Simulation summary

At the r²SCAN level, Rh5Zn [Cmmm, No. 65] shows a (ρλ)_max (worst transport axis) of 11.1 ×10⁻¹⁶ Ω m² and a current spin polarization of 4 %.
According to r2SCAN+rVV10, La4PdPTe2 [P2/m] has a (ρλ)_max (worst transport axis) of 59.7 ×10⁻¹⁶ Ω m².
At the r²SCAN level, SrHf2Pt2 [I4/mmm, No. 139] shows a (ρλ)_max (worst transport axis) of 24.1 ×10⁻¹⁶ Ω m².
According to r²SCAN, Y3CoGa5 [P-62m, No. 189] has a (ρλ)_max (worst transport axis) of 26.6 ×10⁻¹⁶ Ω m².
At the r²SCAN level, CaLa5Al3 [P6_3/mcm, No. 193] shows a (ρλ)_max (worst transport axis) of 43.3 ×10⁻¹⁶ Ω m².
According to r²SCAN, NbV2Ga4 [I4/mmm, No. 139] has a (ρλ)_max (worst transport axis) of 48.4 ×10⁻¹⁶ Ω m².
According to r²SCAN, VNi2Pt2 [C2/c, No. 15] has a (ρλ)_max (worst transport axis) of 16.7 ×10⁻¹⁶ Ω m² and a current spin polarization of 9 %.
According to r²SCAN, RuRh7Pt4 [P-3m1, No. 164] has a (ρλ)_max (worst transport axis) of 8.81 ×10⁻¹⁶ Ω m² and a current spin polarization of -4 %.